LiCaN (space group Pnma) was studied in r2SCANh, where its calculated E_g^dir equals 2.50 eV, its density equals 2.40 g/cc and its decomposition energy ΔE_d (compound minus competing phases) equals -39 meV/atom.
Within HSE06, rhombohedral ZnHfF6 (zinc hafnium fluoride) (space group R-3) is found to have a calculated E_g^dir of 9.16 eV.
Within r²SCAN, trigonal NiV2Br6 (nickel vanadium bromide) (space group P-31m) is found to have a calculated E_g^dir of 0.64 eV.
Within HSE06, rhombohedral Zn2P2Se6 (zinc phosphorus triselenide) (space group R-3) is found to have a calculated E_g^dir of 2.37 eV.
Within r²SCAN, cubic RbLuZnF6 (rubidium lutetium zinc fluoride) (space group F-43m) is found to have a calculated E_g^dir of 6.58 eV.